{"compound": "Ba6 S5 Te1", "space_group": "C2/m", "method": "r2SCAN", "a-axis length [Å]": 8.011, "cell length b [Å]": 13.87, "c [Å]": 8.000, "crystallographic density D_x [g/cc]": 4.409, "average nearest-neighbour interatomic distance [Å]": 3.185, "lattice parameter β (conventional cell) [degrees]": 109.5}
{"compound": "TaV2O6", "space_group": "P1", "method": "HSE06", "calculated band gap [eV]": 2.49}
{"compound": "CdSe", "space_group": "R3m", "method": "r2SCAN+rVV10", "maximum phonon frequency [1/cm]": 206, "highest zone-center longitudinal optical phonon frequency [1/cm]": 206, "average phonon frequency ⟨ω⟩ [1/cm]": 124, "Debye temperature from the mean phonon frequency [K]": 237, "largest gap in the vibrational density of states (VDOS) [1/cm]": 30, "zero-point energy correction [meV per atom]": 23.0, "lab value": "CdSe (P63mc): zone-centre LO phonon = 209 cm⁻¹, Debye temperature = 180 K"}
{"compound": "Ag1 Cu1 O4 Sc2", "space_group": "P-6m2", "system": "temp. 300 K", "method": "r2SCAN", "lattice thermal conductivity along the a axis [W/(m·K)]": 18, "b-axis lattice thermal conductivity [W/(m·K)]": 18, "phonon thermal conductivity parallel to c [W/(m·K)]": 26}
{"compound": "Ag2 Bi1 S4 Sc1", "space_group": "P2/m", "method": "HSE06 + SOC", "undoped Seebeck coefficient along the best-conducting direction at 600 K [uV/K]": 582, "undoped Seebeck coefficient along the best-conducting direction at 900 K [uV/K]": 383, "intrinsic S at T = 600 K along the principal axis with the second-largest σ [uV/K]": -434, "intrinsic S at T = 900 K along the principal axis with the second-largest σ [uV/K]": -91, "zero-doping Seebeck coefficient at 600 K in the third most conductive principal direction [uV/K]": 424, "zero-doping Seebeck coefficient at 900 K in the third most conductive principal direction [uV/K]": 346}
{"compound": "Cd1 Cl4 Na2", "space_group": "Cmmm", "method": "HSE06+BSE", "E_B of the lowest-lying direct exciton [eV]": 1.360, "energy of the lowest optically active exciton [eV]": 4.554, "n at 589 nm including e–h interaction": 1.789}
{"compound": "Fe3 Mn2", "space_group": "C2/m", "method": "PBEsol", "lowest optical-branch frequency at the BZ center (negative for an imaginary mode) [1/cm]": 126.0}
{"compound": "Nb3W", "space_group": "Fm-3m", "method": "LDA", "lowest optical-branch frequency at the BZ center (negative for an imaginary mode) [1/cm]": 168.1}
{"compound": "Cu2 Ge1 S1 Te3 Zn1", "space_group": "Cm", "system": "Mn_i defect", "method": "r2SCAN+rVV10, against HSE06's band edges", "position of the defect's donor level below E_CBM [eV]": 0.11, "deepest defect level measured from the nearest band edge [eV]": 0.11}
{"compound": "Au3 Pt1", "space_group": "P-6m2", "method": "r2SCAN", "bulk modulus B_0 [GPa]": 178}
{"compound": "MnHP2O7", "space_group": "P21/c", "method": "r2SCAN+U", "distance to the convex hull [meV per atom]": 0.0, "crystallographic density D_x [g/cc]": 3.10}
{"compound": "Ca1 F6 V1", "space_group": "C2/m", "method": "r2SCAN+U shifted to the HSE06 gap", "lowest photon energy with direct absorption coefficient α_dir ≥ 1 μm⁻¹ [eV]": 3.39, "calculated absorption threshold measured from the band-gap energy [eV]": 0.07, "lowest photon energy with direct absorption coefficient α_dir ≥ 10 μm⁻¹ [eV]": 6.44, "linear absorption coefficient (direct transitions, 589 nm) [per μm]": 0.00, "limiting efficiency of a 0.5-micrometre-thick solar cell based on the direct absorption spectrum [%]": 0.7}